DFT results

r²SCAN gives potassium metaborate (space group Fd-3m) a unit cell volume of 323.8 Å³, a number of atoms in the cell of 32 and a volume per atom of 10.12 Å³. HSE03+SOC predicts that Ba2 Ge4 Ni2 Sb1 Sn1 (space group Amm2) has a unit cell volume (20 atoms) of 441.4 Å³. PBE+D3(BJ) gives LiMo3Te6 (space group P-3m1) a unit cell volume of 227.7 Å³ and a number of atoms in the cell of 10. SCAN+rVV10 predicts that CaZnAl (space group P4/nmm) has a unit cell volume of 132.9 Å³ and a number of formula units Z of 2. r2SCAN+SOC predicts that As4 Nb1 Se4 Ta3 (space group C2) has a unit cell volume of 454.8 Å³ and a number of formula units Z of 2. HSE gives Sn (space group Cmce) a unit cell volume (16 atoms) of 432.2 Å³. r²SCAN gives Ag1 O1 P1 Th1 (space group P4/nmm) a unit cell volume (8 atoms) of 139.6 Å³. GGA-PBEsol gives Ba2Ag (space group Pnma) a unit cell volume (12 atoms) of 523.1 Å³. DFT-LDA predicts that N3 Nb1 V1 Zr1 (space group P6_322) has a unit cell volume (12 atoms) of 124.2 Å³. GGA-PBE predicts that hexagonal yttria (space group P-3m1) has a unit cell volume of 68.33 Å³ and a number of formula units Z of 1. PET-OMAD-S (machine-learned potential) gives Pb1 S3 Zr1 (space group Pnma) a unit cell volume (Z = 4) of 463.2 Å³ and a volume per atom of 23.16 Å³. r2SCAN+U predicts that Cr1 Li1 O4 Pd1 (space group Imma) has a unit cell volume (Z = 4) of 294.8 Å³ and a volume per atom of 10.53 Å³. r2SCAN+rVV10 gives Dy9 F11 S8 (space group Imm2) a unit cell volume of 845.6 Å³, a number of atoms in the cell of 56 and a volume per atom of 15.10 Å³. r2SCAN0 predicts that high-pressure hexagonal lithium carbonate has a unit cell volume (Z = 2) of 94.56 Å³. rev-vdW-DF2 predicts that FeAl2O4 (space group Fd-3m) has a unit cell volume (Z = 8) of 545.4 Å³. r²SCAN predicts that beryllium selenide (space group Pmmn) has a unit cell volume (36 atoms) of 634.0 Å³. r2SCANh predicts that As1 Na2 P1 Rb4 (space group P-6m2) has a unit cell volume of 278.1 Å³ and a number of atoms in the cell of 8. r²SCAN gives YIn2GaN4 (space group Pmm2) a unit cell volume of 120.1 Å³ and a number of formula units Z of 1. MACE-MPA-0 (machine-learned potential) gives As3 Cu4 Mn4 P1 (space group Amm2) (remark: not the ground state) a unit cell volume of 336.2 Å³ and a number of atoms in the cell of 24. r²SCAN predicts that neptunium dodecaboride (space group Fm-3m) has a unit cell volume (Z = 4) of 419.1 Å³. r²SCAN gives NdNiIn (space group P-62m) a unit cell volume (9 atoms) of 192.4 Å³. r²SCAN gives hexagonal PuAl3 a unit cell volume of 461.8 Å³, a number of formula units Z of 6 and a volume per atom of 19.24 Å³. r²SCAN predicts that Ba3As14 (space group R-3m) has a unit cell volume (hexagonal axes) of 3705 Å³ and a number of atoms in the cell of 51. PET-OMAD-S (machine-learned potential) predicts that B1 Ge2 Ru2 Sr1 (space group P4/mmm) has a unit cell volume of 96.97 Å³ and a number of formula units Z of 1.